Computed values

Crystal	Symmetry	Theory	Computed minimum direct energy gap [eV]
SrCuAs2O7	P2_1/c	DFT (r2SCAN)	1.80